Calculations on monoclinic PtPoO4 (space group C2/c) with r2SCAN+rVV10 yield a formation energy of -0.91 eV per atom.

Calculations on cubic AcCuO3 (space group Pm-3m) with GGA-PBEsol yield a logarithmic mean energy of the phonons that couple of 38.2 meV and a product of λ and the phonons' mean square energy of 527 meV².

With HSE, we obtain for monoclinic KTlAl2Te4 (space group Cc) a computed band gap of 2.36 eV.

Calculations on rhombohedral NiAgCu4 (space group R-3m) with vdW-DF-cx (remark: doubtful: it relaxed to a cell whose proportions differ from the given one's by over 8%) yield a formation energy of 0.62 eV per atom.

With r2SCAN+rVV10, we obtain for trigonal CsLa3O4F2 (space group P-3m1) a density of 5.93 g/cm³, an energy above competing phases of 56 meV/atom and a cohesive energy of 6.32 eV/atom.

With r²SCAN, we obtain for orthorhombic CaRh2B2 (space group Fddd) a share of sunlight that a flat surface absorbs of 50 %, a plasmonic quality −ε1/ε2 at 633 nm of 0.00, a reflectance at 633 nm of 47 %, a transmittance of daylight through a film 10 nm thick of 23 %, a contrast of the reflectance between polarisations at 633 nm of 10 points and a ratio of the second-greatest to the greatest of the three principal plasma energies of 0.96.

With HSE06+D3(BJ)-ATM, we obtain for tetragonal LaTiAl2O6 (space group I-42m) (1.5 GPa) a computed band gap of 2.41 eV.

Calculations on a sheet of monoclinic BiSb3STe5 (space group Cm) (2-layer-thick film) with PBE+D3(BJ) (remark: doubtful) yield a surface electron affinity of 4.08 eV.